First-principles data

We ran r2SCAN on the cesium sodium aluminum antimonide Cs₂NaAlSb₂ (space group Ibam) and found that its unit-cell volume (Z = 4) is 899.5 Å³ and its volume per atom is 37.48 Å³.

We ran MEAM (force field) on intermetallic CoPd (space group R3̄m) and found that its cell volume V (hexagonal axes) is 156.5 Å³ and its number of formula units Z is 6.

When C12H14Br2SiZr (space group C2/c) is calculated with r2SCAN+rVV10, the conventional cell volume is 1378 Å³, the number of atoms in the cell is 120 and the volume per atom is 11.48 Å³.

We ran r2SCAN+rVV10 on ordered Na₀.₅Li₁.₅BeTe₁.₅S₀.₅ (space group Cm) and found that its volume of the conventional unit cell is 421.4 Å³ and its number of atoms in the cell is 20.

We ran r2SCAN on Th₄CN₃ (space group Pm3̄m) and found that its cell volume V is 142.7 Å³ and its number of atoms in the cell is 8.

When Ga₂In₂Sc₈Ba₂O₃ (space group I4/mmm) is calculated with r2SCAN, the volume of the conventional unit cell (Z = 2) is 707.9 Å³.

When Cr4FeRu3N2 (space group I4/mmm) is calculated with PBEsol, the cell volume is 216.2 Å³ and the number of formula units Z is 2.

We ran r2SCAN+rVV10 on C₁₀H₁₅NO₂S (space group P2₁) and found that its unit cell volume (Z = 2) is 501.1 Å³.